Simulation summary

When Nb3S4 (R-3) is calculated with r2SCAN+rVV10, the atomic volume is 21.2 Å3/atom.
When Mg2In9Bi (P4/mmm) is calculated with r2SCAN, the optical absorption per unit volume of a small spherical particle in water between 400 and 700 nm is 4.1 μm²/μm³ and the optical absorption per unit volume of a small spherical particle in water between 700 and 1350 nm is 1.1 μm²/μm³.
When Cr2Ti7O17 (P-1) is calculated with r2SCAN+U, the calculated direct band gap is 1.76 eV.
When CeAg2UO2Se2 (P4mm) is calculated with r2SCAN, the Ag 4d contribution to N(E_F) in states per eV per Ag atom is 0.007, the Ce 5d contribution to N(E_F) in states per eV per Ce atom is 0.13, the Ce 4f contribution to N(E_F) in states per eV per Ce atom is 0.64, the U 6d contribution to N(E_F) in states per eV per U atom is 0.079, the U 5f contribution to N(E_F) in states per eV per U atom is 0.46 and the O 2p contribution to N(E_F) in states per eV per O atom is 0.018.
We ran HSE06 on Si on Al's site in AgAl3As2Se2 (P-4m2) (site 1d at 0 0 0.5) (remark: further charges may be stable) and found that its (+/-) charge transition level above the VBM is 1.99 eV and its (+/-) charge transition level below the CBM is 0.08 eV.
We ran r2SCAN+rVV10 on AgSeO4 (P21/c) and found that its net spin moment is 0.00 μB/atom.
When MgCuAuIn (F-43m) is calculated with r2SCAN, the C11 is 102 GPa, the C12 is 95.7 GPa and the C44 is 57.4 GPa.
When Mn2PtAl (I4/mmm) is calculated with r2SCAN, the atomic volume is 14.4 Å3/atom.